PBEsol predicts that NiRhAl2 (space group P4/mmm) has a conventional cell volume of 49.93 Å³ and a number of atoms in the cell of 4.

HSE06 predicts that LiInSn₂N₄ (space group I-42m) has a conventional cell volume (Z = 2) of 226.7 Å³ and a volume per atom of 14.17 Å³.

r2SCAN+rVV10 predicts that H₂₆Si₁₄C₅O₂₅ (space group P1) has a conventional cell volume of 1122 Å³ and a number of formula units Z of 1.

LDA gives MoRu (space group Pm-3m) a conventional cell volume of 28.57 Å³ and a number of atoms in the cell of 2.

r2SCAN+rVV10 predicts that InAlCl6 (space group C2) has a conventional cell volume (16 atoms) of 387.9 Å³ and a volume per atom of 24.25 Å³.

r2SCAN predicts that MgTiO3 (space group C2/m) has a conventional cell volume (20 atoms) of 229.4 Å³.

PBEsol predicts that MnRu2Zn (space group Fm-3m) (remark: not the ground state) has a conventional cell volume (Z = 4) of 205.0 Å³.

EAM (force field) gives WFe2Ni (space group P4/mmm) (remark: doubtful: it relaxed to a cell whose proportions differ from the given one's by over 8%) a conventional cell volume (Z = 1) of 48.13 Å³.

PBEsol gives Co₂Pt₅Ni₅ (space group C2/m) a conventional cell volume of 300.1 Å³, a number of formula units Z of 2 and a volume per atom of 12.50 Å³.

HSEsol gives GdCuGe24Si32P5H (space group P1) a conventional cell volume (Z = 1) of 1302 Å³ and a volume per atom of 20.35 Å³.

PBEsol predicts that Ga₂Al₅As₄Sb₃ (space group R3m) has a conventional cell volume (hexagonal axes) of 1070 Å³ and a number of formula units Z of 3.

PBEsol gives K₂PbSeTe (space group P2₁/m) a conventional cell volume (10 atoms) of 400.3 Å³.

r2SCAN+rVV10 predicts that In₂TeSe₅ (space group P1) has a conventional cell volume of 1396 Å³, a number of formula units Z of 6 and a volume per atom of 29.08 Å³.

HSE06 gives Ge3Sn2SeTe4 (space group I4mm) a conventional cell volume of 572.0 Å³ and a number of formula units Z of 2.

r2SCAN gives CaCrTeO₆ (space group P-31c) a conventional cell volume (18 atoms) of 225.5 Å³ and a volume per atom of 12.53 Å³.

MACE-MPA-0 (machine-learned potential) predicts that BaSr2ZrAl2O9 (space group P-3m1) has a conventional cell volume of 190.2 Å³, a number of formula units Z of 1 and a volume per atom of 12.68 Å³.